Calculations on Ba2GaBiAs (P2_1/m, monoclinic) with r²SCAN+rVV10 yield a shear modulus of 12.4 GPa, a Young's modulus of 31.8 GPa, a ν of 0.28, a theoretical density of 5.86 g/cm³, a bulk modulus −V(∂P/∂V) of 22.4 GPa and a Ranganathan–Ostoja-Starzewski anisotropy index of 1.3. Calculations on Ga7S10 (R32, rhombohedral) with r2SCAN meta-GGA yield a square of the largest thickness-shear coupling factor k of 0.4 %, a maximum effective transverse piezoelectric stress constant of a clamped thin film of 0.11 C/m2 and a maximum piezoelectric energy-harvesting figure of merit (FOM) of 0.16 GPa. With r2SCAN meta-GGA, we obtain for Sc4GeAsS2 (P2/m, monoclinic) a K0 of 91 GPa. With r²SCAN+U, we obtain for Ag2CuAlO4 (P2/m, monoclinic) a formation enthalpy of -1.38 eV/atom. Calculations on the GaAl3N4 (010) surface (Pm, monoclinic) (top layer Al2N2, then GaAlN2, from the bulk band edges) with r2SCAN meta-GGA yield an E_vac − E_VBM of 6.12 eV. Calculations on K3TiO3(NH2) (P-1, triclinic) with r²SCAN shifted to the HSE06 gap yield a refractive index n (λ → ∞) of 1.69, an electronic part of the relative permittivity (εel) of 2.85, an index of refraction n for 589 nm light of 1.71, a birefringence Δn at long wavelengths of 0.066, an optical birefringence at 589 nm of 0.071 and an Abbe's number of 37. With r²SCAN+rVV10, we obtain for KBaHI2 (P4/nmm) an energy above the ground-state hull of 27 meV atom⁻¹, an E_coh per atom of 3.21 eV/atom, a theoretical density of 4.20 g/cm³ and an E_form (SOC) of -1.521 eV/atom. With DFT (PBEsol), we obtain for Ti4VC2N3 (R3m) a theoretical density of 5.470 g/cm³, a mean distance to the closest neighbouring atom of 2.091 Å, a cell parameter a of 2.985 Å, a unit-cell edge length c of 36.40 Å and an average of the 6 shortest interatomic distances from the V site of 2.072 Å. Calculations on Pm-3m TiIr3(100) on Pm-3m Mg3NF3(100) with r²SCAN+rVV10 yield a minimum atom–atom distance between film and substrate of 2.00 Å and a dipole potential step across the interface of 2.23 eV. With r²SCAN+rVV10, we obtain for the interface between Ag(001) and ThH2-structured Pt2Si(112) an interfacial cleavage energy of 2.38 J/m2, a min(W_sep, 2γ_metal) of 2.38 J/m2, a wetting angle θ of 33 ° and a separation between the metal and substrate slabs of 2.23 Å. With r2SCAN meta-GGA, we obtain for Be2Ge2AsP3 (C2, monoclinic) (at 600 K) a phonon frequency at 50% of cumulative κ_lat (grain size 100 nm) of 90 cm⁻¹ and a phonon frequency at 90% of cumulative κ_lat (grain size 100 nm) of 204 cm⁻¹. With r2SCAN meta-GGA, we obtain for CrCoIr2 (Cmcm, orthorhombic) a Cr 3d partial density of states at the Fermi level per eV per Cr atom of 0.59, a Co 3d partial density of states at the Fermi level per eV per Co atom of 0.63 and an Ir 5d partial density of states at the Fermi level per eV per Ir atom of 0.53.